Calculations on pyrite-type OsS2 (space group Pa-3) with AM05 yield a unit-cell volume (12 atoms) of 174.8 Å³.

Calculations on rock-salt LaS (space group Fm-3m) with MS2 yield a unit-cell volume of 200.4 Å³ and a number of atoms in the cell of 8.